Simulation summary

According to r2SCAN meta-GGA, Ca2IrSi2 (P4/mbm) has an interband ε2 (3 eV) of 14 and an interband ε2 (5 eV) of 8.6.
According to r2SCAN+U+rVV10, PbMnVCl6 (P-31c) has a hole mass (in the ab plane) of 17 m_e.
At the r2SCAN meta-GGA level, hexagonal Ga2S3 (P61) shows an elastic constant (C11) of 63.1 GPa, an elastic constant (C12) of 18.4 GPa, an elastic constant (C13) of 18.6 GPa, an elastic constant (C33) of 111 GPa and an elastic constant (C44) of 26.8 GPa.
At the r2SCAN+rVV10 level, BaRhAgSb2 (P4/nmm) shows a width of hyperbolic range of 0.00 eV and a mean interband ε2 from 800 to 2500 nm of 21.
According to r2SCAN + spin-orbit coupling, electrons in BaCuAs (P-6m2) (remark: The undoped crystal's own electrons and holes change the coefficient by 10 μV/K or more up to 10¹⁹ per cm³ at 300 K, up to 10²⁰ at 600 K and up to 10²¹ at 900 K, and the second set's often at heavier doping and lower temperature too. Those values, of which some even have their sign reversed, hang on the gap, and on giving electrons and holes the same relaxation time. r2SCAN usually makes a gap too narrow. HSE06 gives these bands a gap of 0.55 eV) has a Seebeck coefficient at 300 K (doping 1e+18 per cm³) of 129 μV/K, a Seebeck coefficient at 300 K (doping 1e+19 per cm³) of -308 μV/K, a Seebeck coefficient at 300 K (doping 1e+20 per cm³) of -359 μV/K and a Seebeck coefficient at 300 K (doping 1e+21 per cm³) of -170 μV/K.
At the r2SCAN meta-GGA level, Nb2RhPd (P4/mmm) shows an absorption of a small sphere in water (400 to 700 nm) of 12 μm²/μm³ and an absorption of a small sphere in water (700 to 1350 nm) of 3.7 μm²/μm³.
At the DFT (PBEsol) level, Ti2C (Fd-3m) shows a volume of 13.0 Å³/atom.
At the r2SCAN meta-GGA level, CeVO4Cl (C2/m) (absolute temperature 300 K) shows a lattice thermal conductivity within one 100 nm grain (a) of 2.3 W/(m K), a lattice thermal conductivity within one 100 nm grain (b) of 2.0 W/(m K) and a lattice thermal conductivity within one 100 nm grain (c) of 2.6 W/(m K).
At the r2SCAN meta-GGA level, a dilute Co solute in Ti2AlO (P6_3/mmc) (remark: it replaces Al) shows a heat of solution at saturation of 1.37 eV, a change of volume of -1.9 Å³ per solute atom and a solute moment of 2.0 μB.
At the r2SCAN meta-GGA level, BaUO4 (Pbcm) (absolute temperature 600 K) shows a lattice thermal conductivity within one 100 nm grain (a) of 1.1 W/(m K), a lattice thermal conductivity within one 100 nm grain (b) of 1.5 W/(m K) and a lattice thermal conductivity within one 100 nm grain (c) of 1.7 W/(m K).
At the r2SCAN meta-GGA level, Y5Ni2Bi (I4/mcm) shows a volume of 25.0 Å³/atom.
According to r2SCAN meta-GGA, YMg2Cr3S8 (R-3m) (at 600 K) has a lattice thermal conductivity of 5.4 W/(m K), an isotopically pure lattice thermal conductivity of 5.4 W/(m K), a lattice thermal conductivity in 100 nm grains of 3.5 W/(m K), a lattice thermal diffusivity of 2.7 mm²/s, an isochoric heat capacity of 1.99 MJ/(m³ K) and a heat capacity weighted anharmonic linewidth percent of frequency of 1.7.
At the r2SCAN+rVV10 level, Ba2GeSb2 (C2/m) shows a field gradient Vzz (Ge) of -7.41 ×10²¹ V/m², a field gradient's asymmetry (Ge) of 0.01, a quadrupole coupling size (Ge) of 35.1 MHz and a highest NQR line (Ge) of 5.85 MHz.
At the r2SCAN meta-GGA level, LaAg2BiO2S2 (P4mm) shows an electron effective mass of 0.28 m_e.
According to r2SCAN with independent particles and HSE06's gap, at 532 nm, Hf7ZrO16 (P1) (gap: HSE06, wavelength: 532, thickness: 500) has a refractive index at 532 nm, if that lies below the direct gap of 2.14 and a birefringence at 532 nm, if that lies below the direct gap of 0.055.
According to r2SCAN meta-GGA, HfCoNiSi2 (I-4m2) has a magnetic moment of 0.24 μB/atom.